First-principles data

DD-RSH-CAM predicts that fluorine replacing oxygen (F_O) in orthorhombic arsenic dioxide (AsO2) (#62) (4c site (0.41, 0.25, 0.44)) has a transition level ε(1+/1-) measured from the VBM of 3.92 eV and a transition level ε(1+/1-) measured down from the CBM of 3.29 eV.

r²SCAN gives monoclinic sodium cadmium iridium oxide (Na3Cd2IrO6) (#12) an interband contribution to ε_2 at 0.5 eV of 21, an interband contribution to ε_2 at 0.75 eV of 3.6, an interband contribution to ε_2 at 1 eV of 0.55, an interband contribution to ε_2 at 1.25 eV of 1.4, an interband contribution to ε_2 at 1.5 eV of 1.4 and an interband contribution to ε_2 at 2 eV of 1.3.

r²SCAN predicts that tetragonal Sr2YRh4Sn3 intermetallic (#115) has a computed band-gap energy of 0.00 eV.

r2SCAN+rVV10 predicts that Sr4PbI4 (C2/m) has a mean force-constant self-term for Sr of 56 N/m, a mean force-constant self-term for Pb of 88 N/m and a mean force-constant self-term for I of 32 N/m.

r²SCAN predicts that tetragonal YCuOSe (#129) has a single-crystal elastic constant C11 of 191 GPa, a single-crystal elastic constant C12 of 52.2 GPa, a single-crystal elastic constant C13 of 58.9 GPa, a single-crystal elastic constant C33 of 116 GPa, a single-crystal elastic constant C44 of 26.3 GPa and a single-crystal elastic constant C66 of 49.2 GPa.

BEEF-vdW gives trigonal tin platinum selenide (Sn3Pt2Se10) (#164) a near-Fermi-level density of states (DOS, window half-width ≈ 0.4 eV) of 0.126 states/eV per atom.

HSE predicts that a vacancy on the arsenic sublattice (V_As) in chalcopyrite Ga2AsP (remark: further charges may be stable) has a transition level ε(2-/3-) measured from the VBM of 1.94 eV and a transition level ε(2-/3-) measured down from the CBM of 0.11 eV.

r²SCAN predicts that tetragonal Hf2CrAl intermetallic (#123) has a mean Cr spin magnetic moment including the spin polarization it induces of 0.71 μB.